{"compound": "Sc₃Se₂Si", "space_group": "Immm, #71", "method": "DFT (r2SCAN)", "imaginary part of the interband dielectric function at 0.5 eV": 4.1, "imaginary part of the interband dielectric function at 0.75 eV": 3.2, "imaginary part of the interband dielectric function at 1 eV": 4.3, "imaginary part of the interband dielectric function at 1.25 eV": 5.6, "imaginary part of the interband dielectric function at 1.5 eV": 7.4, "imaginary part of the interband dielectric function at 2 eV": 11}
{"compound": "CuNiY", "space_group": "P-6m2, #187", "method": "DFT (r2SCAN)", "imaginary part of the interband dielectric function at 0.5 eV": 44, "imaginary part of the interband dielectric function at 0.75 eV": 52, "imaginary part of the interband dielectric function at 1 eV": 29, "imaginary part of the interband dielectric function at 1.25 eV": 28, "imaginary part of the interband dielectric function at 1.5 eV": 26, "imaginary part of the interband dielectric function at 2 eV": 20}
{"compound": "PaRu₃Sc₃", "space_group": "R3m, #160", "method": "DFT (r2SCAN)", "imaginary part of the interband dielectric function at 3 eV": 22, "imaginary part of the interband dielectric function at 5 eV": 11}
{"compound": "GaNiTm", "space_group": "Pnma, #62", "method": "DFT (r2SCAN)", "imaginary part of the interband dielectric function at 0.5 eV": 85, "imaginary part of the interband dielectric function at 0.75 eV": 59, "imaginary part of the interband dielectric function at 1 eV": 33, "imaginary part of the interband dielectric function at 1.25 eV": 24, "imaginary part of the interband dielectric function at 1.5 eV": 21, "imaginary part of the interband dielectric function at 2 eV": 18}